DFT results

Crystal & Space group & Theory & Result \\
\hline
PbSi5 & C2/m & DFT (PBEsol) & unit-cell volume 545.5 Å³; number of formula units Z 4; volume per atom 22.73 Å³ \\
MgCdSTe & Amm2 & DFT (PBEsol) & cell volume V 187.1 Å³; number of formula units Z 2 \\
ScInAl$_2$N$_4$ & Aem2 & DFT (PBE) & cell volume V 409.0 Å³; number of atoms in the cell 32; volume per atom 12.78 Å³ \\
W$_2$N & Pmmn & DFT (PBEsol) & conventional cell volume (6 atoms) 71.53 Å³ \\
PtPdSi2 & Pmn21 & MACE-MPA-0 (machine-learned potential) & unit cell volume (8 atoms) 119.6 Å³ \\
NdCoAsO & P4/nmm & r2SCAN meta-GGA & unit cell volume (8 atoms) 132.4 Å³ \\
Ti$_2$Mo$_2$CN & Imm2 & DFT (PBE) & unit cell volume 152.8 Å³; number of formula units Z 2; volume per atom 12.73 Å³ \\
Zn8In7GeP8S8 & R3m & B3LYP & unit cell volume (hexagonal axes, 96 atoms) 2296 Å³ \\
rock-salt YbSe & - & r2SCAN+rVV10 & unit cell volume (8 atoms) 193.4 Å³; volume per atom 24.18 Å³ \\
CsFeBr4 & I41/a & r2SCAN+rVV10 & volume of the conventional unit cell 912.7 Å³; number of atoms in the cell 24; volume per atom 38.03 Å³ \\
NiAs-type RhBi & P6$_3$/mmc & BEEF-vdW & unit cell volume (Z = 2) 88.54 Å³ \\
Cd$_2$Mg$_3$Se$_2$Te$_3$ & Cm & revPBE & conventional cell volume (20 atoms) 661.7 Å³; volume per atom 33.08 Å³ \\
alpha-CuAlBr$_4$ & - & DFT (PBE) & unit cell volume 379.2 Å³; number of formula units Z 2 \\
ScInGa$_2$O$_6$ & P$\bar{3}$m1 & DFT (PBE) & volume of the conventional unit cell 117.7 Å³; number of formula units Z 1 \\
In$_2$Hf$_3$N$_4$ & P$\bar{3}$m1 & HSE06 hybrid DFT & volume of the conventional unit cell 121.4 Å³; number of formula units Z 1 \\
Hf$_2$Ni$_3$ & Cmcm & r2SCAN meta-GGA & unit cell volume (20 atoms) 291.6 Å³ \\
Sc2Mn3Si & P63/mmc & r2SCAN meta-GGA & volume of the conventional unit cell 193.4 Å³; number of atoms in the cell 12; volume per atom 16.12 Å³ \\
Sr$_2$AgZn$_3$ & Cm & r2SCAN meta-GGA & cell volume (Z = 2) 286.2 Å³ \\
tetragonal Cu$_2$HgI$_4$ & - & r2SCAN meta-GGA & unit cell volume (14 atoms) 467.8 Å³ \\
Hg$_2$Ta$_2$O$_7$ & Fd$\bar{3}$m & r2SCAN meta-GGA & volume of the unit cell 1152 Å³; number of formula units Z 8; volume per atom 13.09 Å³ \\
ZrCuSiAs & P4/nmm & DFT-LDA & unit cell volume 123.3 Å³; number of atoms in the cell 8 \\
Cd2Mg2S3Se & Pmm2 & CHGNet 0.3.0+D3(BJ) (machine-learned potential) & cell volume (8 atoms) 196.2 Å³ \\
Y$_2$RuGe & Amm2 & r2SCAN meta-GGA & unit cell volume 177.4 Å³; number of atoms in the cell 8 \\
LiAlSi & P4/nmm & r2SCAN meta-GGA & unit cell volume 106.7 Å³; number of formula units Z 2; volume per atom 17.78 Å³ \\
Ge$_5$Se$_6$ & C2/m & r2SCAN meta-GGA & unit-cell volume 501.4 Å³; number of formula units Z 2 \\
TiTa$_2$NbC$_2$ & Pm & r2SCAN meta-GGA & unit cell volume 82.07 Å³; number of formula units Z 1 \\
Zn3SSeTe & No. 44 & BLYP+D3(BJ) & cell volume (12 atoms) 285.2 Å³; volume per atom 23.76 Å³ \\
Ti2V3Ga3 & P63/mcm & DFT (PBE) & cell volume V 243.4 Å³; number of formula units Z 2; volume per atom 15.21 Å³ \\
LaNiSb & P6$_3$/mmc & vdW-DF-cx & cell volume V (6 atoms) 138.4 Å³ \\
Y$_2$Fe$_2$Ni$_{15}$ & R$\bar{3}$m & r2SCAN meta-GGA & unit cell volume (hexagonal axes) 706.8 Å³; number of atoms in the cell 57 \\
Ca$_4$U$_2$O$_9$ & P$\bar{3}$c1 & r2SCAN meta-GGA & cell volume (Z = 2) 447.9 Å³ \\
BaCuSi$_2$O$_6$ & P2/m & r2SCAN meta-GGA & conventional cell volume 294.6 Å³; number of formula units Z 2; volume per atom 14.73 Å³ \\